DFT results

Calculations on antisite Y on the La sublattice (Y(La)) in LaYTe3 (space group Cmcm, #63) (defect formation energy minimized over growth conditions) with r²SCAN+rVV10 with HSE06 band edges yield a formation energy with the Fermi level at midgap of 0.28 eV.
With r²SCAN+rVV10 with HSE06 band edges, we obtain for an O vacancy (Vac(O)) in V2O5 (space group Cmcm, #63) (8f site at (0, 0.25, 0.57), in equilibrium with the host's decomposition products) (remark: further charges may be stable; From another starting structure this defect rearranged the whole cell, so a lower form exists, its energies are upper limits, and its levels may be wrong) a formation energy with the Fermi level at midgap of 1.89 eV.
Calculations on substitutional Cl on the O site (Cl(O)) in ZnPt3O6 (space group Cmmm, #65) (4j site, fractional coordinates 0, 0.15, 0.5, in equilibrium with the competing phases the host would decompose into) with r²SCAN with HSE06 band edges (remark: further charges may be stable) yield a formation energy with the Fermi level at midgap of 2.95 eV.
Calculations on a Ge vacancy (V(Ge)) in Ge3SeS2 (space group P21/m, #11) (at (0.26, 0.25, 0.49), Wyckoff 2e, for the growth condition that minimizes the defect's E_f) with r²SCAN+rVV10 with HSE06 band edges yield a formation energy with the Fermi level at midgap of -0.52 eV.